Calculated properties

r2SCAN with HSE06 band edges predicts that La_Ca in CaAlSiO4F (C2/c) (in the growth regime where the defect forms most readily) (remark: further charges may be stable) has a formation energy at the VBM for charge state +1 of -3.71 eV and a formation energy at the VBM for charge state -1 of 9.82 eV.
DFT (r2SCAN) gives Fe3Rh4In (P4/mmm) an average QTAIM atomic volume of Fe of 10.6 Å3, an average QTAIM atomic volume of Rh of 16.9 Å3 and an average QTAIM atomic volume of In of 14.1 Å3.